- Mg5ZrIr6 (Cmmm): r2SCAN atomic volume 15.2 Å^3/atom